Computed values

Crystal	Symmetry	Method	Mean distance from the Au site to its 4 nearest neighbours [Å]
AuLa₃O₆	P2/m	r²SCAN	2.010